Calculations on AgSn2Se3 [Immm] (-1% (001) biaxial strain) with r2SCAN meta-GGA yield a maximum distance from Sn to its first-shell neighbors of 2.918 angstrom and a lattice strain perpendicular to the (001) planes of 1.094 %. With r2SCAN meta-GGA, we obtain for PdAuAg2Sn6 [P2] ([100] axis strained uniaxially by +0.8%) a maximum distance from Sn to its first-shell neighbors of 3.492 angstrom and an average transverse strain of -0.331 %.